First-principles data

| formula | symmetry | case | functional | result |
|---|---|---|---|---|
| Y8Sn3AsTe4 | R-3m | - | r2SCAN+rVV10 | 4d orbital population per Y atom (occupied states) 2.0; 5s orbital population per Sn atom (occupied states) 1.3; centre of gravity of the occupied Sn 5s states with respect to the Fermi energy -7.37 eV; 5p orbital population per Sn atom (occupied states) 3.3; centre of gravity of the occupied Sn 5p states with respect to the Fermi energy -1.69 eV; 4s orbital population per As atom (occupied states) 1.5 |
| Ga3AlP4 | P-43m | holes | HSE06 + spin-orbit coupling | largest ratio of power factor to scattering time at 300 K 16 ×10¹⁰ W/(m K² s); largest ratio of power factor to scattering time at 600 K 46 ×10¹⁰ W/(m K² s); largest ratio of power factor to scattering time at 900 K 83 ×10¹⁰ W/(m K² s) |
| Sc₂RhZn₁₆ | R3m | - | r2SCAN meta-GGA | R at λ = 450 nm 55 %; R at λ = 550 nm 55 %; R at λ = 633 nm 56 %; R at λ = 650 nm 56 % |
| CuPaSn2S5 | Cmc21 | - | r2SCAN+rVV10 | in-plane electron mass 6.3 m_e; m_e* (DOS) 13 m_e; N_c at 300 K 1.2e+21 cm⁻³; splitting between the lowest and second-lowest conduction bands 0.00 eV; hole effective mass m_p* 0.69 m_e; hole eff. mass (in-plane) 0.59 m_e |
| Fe₂Ni₅Al | P4/mmm | - | r2SCAN meta-GGA | ΔH_f -0.24 eV per atom |
| Er2LuC2 | Fddd | - | r2SCAN meta-GGA | cell volume per atom 19.1 Å³ per atom |
| HgAu₂In₄Te₈ | P4̄2m | - | r2SCAN meta-GGA | density 6.50 g/cm^3; decomposition energy ΔE_d (compound minus competing phases) 2 meV/atom; cohesive energy of the solid 2.71 eV per atom |
| Ni₂PtSi₄ | R3̄m | - | r2SCAN meta-GGA | imaginary part of the interband dielectric function at 0.5 eV 36; imaginary part of the interband dielectric function at 0.75 eV 14; imaginary part of the interband dielectric function at 1 eV 8.9; imaginary part of the interband dielectric function at 1.25 eV 14; imaginary part of the interband dielectric function at 1.5 eV 20; imaginary part of the interband dielectric function at 2 eV 13 |